Simulation summary

DFT-r2SCAN gives KGaPH (space group P3m1) a single-axis rms displacement u_rms (K, 298 K) of 0.147 Å, a single-axis rms displacement u_rms (Ga, 298 K) of 0.101 Å, a single-axis rms displacement u_rms (P, 298 K) of 0.106 Å and a single-axis rms displacement u_rms (H, 298 K) of 0.178 Å. r²SCAN+rVV10 gives orthorhombic CN6O (space group Pnma) a theoretical bandgap of 3.99 eV. r²SCAN+rVV10 predicts that Cu2TaS4 (space group P-42m) has an interband part of Im ε(ω) at a photon energy of 0.5 eV of 8.2, an interband part of Im ε(ω) at a photon energy of 0.75 eV of 4.6, an interband part of Im ε(ω) at a photon energy of 1 eV of 1.7, an interband part of Im ε(ω) at a photon energy of 1.25 eV of 1.2, an interband part of Im ε(ω) at a photon energy of 1.5 eV of 2.0 and an interband part of Im ε(ω) at a photon energy of 2 eV of 1.8. MACE-MPA-0 (machine-learned potential) predicts that Ca3Sb2P (space group P-62m) has a minimum optical phonon frequency ω_min at the Γ point (imaginary modes negative) of 57.05 cm^-1. r²SCAN+rVV10 predicts that orthorhombic GaOSTl (space group Pca2_1) has a S quadrupolar coupling constant CQ (absolute value) of 16.2 MHz and a maximum sulfur nuclear quadrupole resonance (NQR) frequency of 8.18 MHz. r²SCAN+D3(BJ) gives a sheet of TaNi2Te3 (space group P21/m) (1 layer) a cleavage energy Ecl of 0.46 J/m^2. DFT-r2SCAN gives monoclinic Co3Ir2Ni2 (space group C2/m) a magnetic moment of 1.20 Bohr magnetons per atom. r²SCAN+rVV10 with HSE06 band edges gives a Si(111)/hexagonal Si3N4(0001) heterostructure a VBO (Si relative to Si3N4) of 1.72 eV and a CBO (Si relative to Si3N4) of -2.95 eV. Experimentally, the interface of Si with Si3N4 (amorphous) has a valence band offset of 1.7 eV (in size, film, both layers hydrogenated amorphous, approximate, XPS) and a conduction band offset of 2.1 eV (Si3N4's edge is the higher, film, approximate, polycrystalline Si gate). DFT-r2SCAN gives cubic CuGaNiPd (space group F-43m) an interband part of Im ε(ω) at a photon energy of 3 eV of 8.3 and an interband part of Im ε(ω) at a photon energy of 5 eV of 5.7. DFT-r2SCAN predicts that Ba5As3O (space group I4/mcm) has a largest local moment of 0.27 Bohr magnetons, a magnetisation μ0M of 0.00 T and an E(lowest non-FM order) − E(FM) of -5 meV per magnetic atom. DFT-r2SCAN predicts that tetragonal Al17Au3La5 (space group I4mm) has a bulk elastic modulus of 84 GPa. DFT-r2SCAN predicts that langasite-type Al3Ca3O14Si2Ta has a centroid of the Ca-projected phonon DOS of 193 cm^-1, a centroid of the Al-projected phonon DOS of 461 cm^-1, a centroid of the Ta-projected phonon DOS of 178 cm^-1, a centroid of the Si-projected phonon DOS of 593 cm^-1 and a centroid of the O-projected phonon DOS of 490 cm^-1. DFT-r2SCAN predicts that a MgAg contact to InGaAs2(001) has an interface energy E_int of 0.35 J/m^2. DFT (LDA) predicts that tetragonal CoNi8 (space group I4/mmm) (remark: doubtful: it includes the strain energy of another functional's geometry) has a ΔHf of 0.00 eV per atom. DFT-r2SCAN gives YScGa (space group P-62m) a bulk elastic modulus of 69 GPa. DFT-r2SCAN predicts that rhombohedral Ag3S8Zr3 (space group R-3m) has a spectral width of the indefinite-permittivity range of 0.00 eV and a mean imaginary dielectric constant ε₂ due to interband transitions at wavelengths of 800 to 2500 nm of 3.4. DFT-r2SCAN gives rhombohedral Ca2Cu17 (space group R-3m) a rigidity modulus of 50 GPa and a Young's modulus E of 130 GPa. DFT-r2SCAN gives Pt7ZnGe2 (space group I4/mmm) an interband part of Im ε(ω) at a photon energy of 3 eV of 12 and an interband part of Im ε(ω) at a photon energy of 5 eV of 6.4. r²SCAN+U predicts that tetragonal Cs2F5OTlV (space group I4mm) has a magnetisation μ0M of 0.060 T. DFT-r2SCAN predicts that cubic Er4Rh7Sb6 (space group Im-3m) has a single-axis rms displacement u_rms (Er, 0 K) of 0.035 Å, a single-axis rms displacement u_rms (Rh, 0 K) of 0.038 Å and a single-axis rms displacement u_rms (Sb, 0 K) of 0.033 Å. DFT-r2SCAN gives trigonal O6Ru2Sr (space group P-31m) an ab-plane hole mass of 1.2 mₑ and a mh* along c of 10 mₑ. r²SCAN-L gives trigonal CaLa (space group P-3m1) a ΔHf of 0.03 eV per atom. r²SCAN+U gives Mg2FeTa2O8 (space group C2/c) a hull distance of 12 meV/atom, a crystallographic density Dx of 6.74 g/cm³ and a DFT+SOC formation energy of -2.928 eV per atom. DFT-r2SCAN gives SrCaNI (space group P-3m1) a lattice parameter a of 3.906 Å, a length of lattice vector c of 15.03 Å, a crystallographic density Dx of 4.492 g/cm³ and an avg. NN distance rNN of 2.760 Å. DFT-r2SCAN predicts that cubic F12Mg3SnTl4 (space group Im-3m) has a Sn 5p electron count per atom (filled states) of 0.8, a centre of gravity of the occupied Sn 5p states with respect to the top of the valence band of -5.63 eV, a F 2p electron count per atom (filled states) of 5.7 and a centre of gravity of the occupied F 2p states with respect to the top of the valence band of -3.94 eV. r²SCAN+U predicts that orthorhombic AsHMn2O5 (space group Pnnm) has an elastic constant C44 of 28.6 GPa, an elastic constant C55 of 22.5 GPa and an elastic constant C66 of 44.7 GPa. DFT-r2SCAN predicts that orthorhombic AuInPd14 (space group Amm2) has an In 5p electron count per atom (filled states) of 2.0 and an occupied In 5p band center relative to the Fermi level of -3.94 eV. r²SCAN+U+rVV10 gives triclinic Br6MnNaTl2 (space group P-1) a distance between the nearest manganese and bromine atoms of 2.47 Å, a distance between the nearest sodium and bromine atoms of 2.86 Å and a distance between the nearest thallium and bromine atoms of 3.25 Å. DFT-r2SCAN predicts that monoclinic La3Li2Pb4 (space group C2/m) has a mean imaginary dielectric constant ε₂ due to interband transitions at wavelengths of 800 to 2500 nm of 21. Boltzmann equation in r²SCAN predicts that Sr6HfO8 (space group Fm-3m) has a relative coherence contribution to the lattice thermal conductivity at 300 K (r2SCAN) of 6.80 %, a r2SCAN Boltzmann-transport lattice thermal conductivity anisotropy (highest/lowest direction) at 300 K of 1.00, a smallest eigenvalue of the κL tensor at 300 K (r2SCAN-BTE) of 4.83 W/(m·K), a mean phonon Γ/ω (r2SCAN, 300 K) of 2.7 % and a mean κ_lat at T = 300 K obtained by solving the phonon Boltzmann equation with r2SCAN force constants of 4.83 W/(m·K). r²SCAN+rVV10 gives C11H16O3 (space group C2221) an elastic constant C11 of 27.0 GPa, an elastic constant C12 of 9.0 GPa, an elastic constant C13 of 6.0 GPa, an elastic constant C22 of 23.9 GPa, an elastic constant C23 of 9.5 GPa and an elastic constant C33 of 26.5 GPa. B3LYP gives rhombohedral B16IrO48Rh15 (space group R-3) a magnetic moment of 0.00 Bohr magnetons per atom.